DFT results

| Compound | Space group | System | Theory | Remark | Surface electron affinity (EA) [eV] |
|---|---|---|---|---|---|
| Sr2CaMoO6 | P21/c | (001) surface, ending in 2 O over CaMo, from the bulk band edges | DFT-r2SCAN | - | 3.3 |
| NaMo6Cl13 | P-1 | (001) surface, ending in Cl over Cl and Cl, from the bulk band edges | r2SCAN+U+rVV10 | - | 3.9 |
| BaTiV2O8 | C2/m, monoclinic | (110) slab, thickness t = 14.1 Å | HISS+SOC | - | 3.3 |
| Sr2P4O12·6H2O | P-1, triclinic | (001) slab, H-terminated, with O, H, H and O beneath, from the bulk band edges | DFT-HSE06 | - | 0.9 |
| beta-Na2ThF6 | - | (01-11) slab, terminated by a half-occupied layer of F, with F and F beneath, from the bulk band edges | DFT-HSE06 | - | 1.6 |
| celestine (SrSO4) | Pnma | (100) surface, ending in O over Sr, from the bulk band edges | DFT-HSE06 | - | -1.0 |
| Ag2TeS | Cmc21 | (100) surface, 4.4 Å film | DFT (LDA) | - | 3.9 |
| Ni2Sc2O7 | Fd-3m, cubic | (100) slab, terminated by a half-occupied layer of Ni2Sc2, with O beneath, from the bulk band edges | r2SCAN+U | - | 6.2 |
| In3Ga3S2Te4 | Cm, monoclinic | nanosheet, layer count 3 | r2SCAN+D3(BJ) | - | 4.1 |
| RbInS2 | C2/c, monoclinic | (001) slab, S-terminated, with Rb beneath, from the bulk band edges | DFT-HSE06 | - | 2.8 |
| In2TeSe | P-6m2, hexagonal | (0001) slab, Se-terminated, with In beneath, from the bulk band edges | r2SCAN+rVV10 | - | 4.8 |
| Al6(BO3)5F3 | P63/m | (0001) surface, ending in BO3 over 3 Al, from the bulk band edges | DFT-r2SCAN | - | 1.3 |
| Fe2(SO4)3 | R-3 | (01-12) surface, ending in half a plane of O over O, from the bulk band edges | DFT-HSE06 | - | 6.3 |
| IrGa3 | P4_2/mnm, tetragonal | (111) slab, Ga-terminated, with a half-occupied layer of Ga and 2 Ga beneath, from the bulk band edges | DFT-r2SCAN | - | 4.3 |
| Ba2SeTe | Pmmn | (010) surface, 6.8 Å film | DFT-HSE06 | - | 2.0 |
| SrMg2N2 | P-3m1, trigonal | (10-11) slab, Mg-terminated, with N beneath, from the bulk band edges | DFT-r2SCAN | - | 0.5 |
| Sr2ZnNBi | P2_1/m, monoclinic | (010) slab, thickness t = 6.3 Å | vdW-DF-cx | doubtful | 2.4 |
| Pd2SeS3 | Pc, monoclinic | nanosheet, 1 layer thick | r2SCAN+rVV10 | - | 4.6 |
| Al2Te2Se | Imm2, orthorhombic | (130) slab, Al-terminated, with Te beneath, from the bulk band edges | DFT-HSE06 | - | 4.1 |
| Ca10(PO4)6Te | P-3, trigonal | (10-11) slab, terminated by O (out of CaO2), with Ca (out of CaO), O (out of CaO), O, PO, CaO (out of CaO2) and PO2 beneath, from the bulk band edges | DFT-r2SCAN | - | 1.6 |
| RhSbSe4 | C2/m, monoclinic | nanosheet, 1 layer thick | DFT (LDA) | - | 5.0 |
| V3AsTe3 | P63/m | (10-10) surface, ending in Te over V, from the bulk band edges | DFT-HSE06 | - | 5.2 |
| Ba2Ti7O16 | R-3, rhombohedral | (11-23) slab, terminated by 2 O, with 3 O beneath, from the bulk band edges | DFT-HSE06 | - | 2.9 |
| CaSnTeO6 | P-31c, trigonal | (0001) slab, terminated by a half-occupied layer of Ca, with 3 O beneath, from the bulk band edges | DFT-r2SCAN | - | 2.4 |